Computed values

DFT-PBEsol run on ordered Ga₀.₅Al₀.₅ in C2/m, No. 12 finished: unit cell volume (8 atoms) = 135.5 Å³
rVV10 run on MgGe₃O₄ in Amm2, No. 38 finished: volume of the unit cell (16 atoms) = 243.4 Å³
DFT-HSE06 run on Mo₄Ti₃ in I4/mmm, No. 139 finished: unit cell volume (Z = 2) = 222.0 Å³
LDA+U run on MgHg2Cl6 in C2/m finished: volume of the unit cell = 416.3 Å³, number of formula units Z = 2
r²SCAN+rVV10 run on TeAsI in P3m1, No. 156 finished: cell volume = 96.00 Å³, number of atoms in the cell = 3
optPBE-vdW run on PbBrI in P2₁/m, No. 11 finished: volume of the unit cell = 249.8 Å³, number of atoms in the cell = 6, volume per atom = 41.63 Å³
r²SCAN+rVV10 run on ZnAg₂TeI₂ in Pmn2₁, No. 31 finished: unit cell volume = 384.0 Å³, number of formula units Z = 2
SevenNet-0 (machine-learned potential) run on WTa₃ in Immm, No. 71 finished: cell volume (Z = 2) = 141.2 Å³